compound	space group	system	functional	result
Y2Ir3Ga	P63/mmc	neutral Y-on-Ir antisite, 36-atom cell, from the pure elements	PBEsol	formation energy 2.22 eV
Ga2BPAs2	Imm2	-	PBEsol	theoretical E_g 0.26 eV
alpha-lanthanum sesquisulfide	-	n-type carriers	HSE06+SOC	Seebeck coefficient at 900 K and a carrier concentration of 1e+18 cm⁻³ -530 μV/K; Seebeck coefficient at 900 K and a carrier concentration of 1e+19 cm⁻³ -334 μV/K; Seebeck coefficient at 900 K and a carrier concentration of 1e+20 cm⁻³ -151 μV/K
TaAg3S4	P-43m, No. 215	sulfur-site phosphorus (P_S)	r2SCAN+rVV10 with HSE06 band edges	E(0/-) - E_VBM 1.08 eV; E_CBM - E(0/-) 1.70 eV